Calculated properties

| formula | symmetry | functional | renormalisation factor Z at the valence-band maximum | QP weight at the CBM |
|---|---|---|---|---|
| CdZnO2 | P-4m2 | GW (G0W0@r²SCAN) | 0.69 | 0.77 |
| In8SbAs7 | F-43m | GW (G0W0@HSE06) | 0.75 | 0.77 |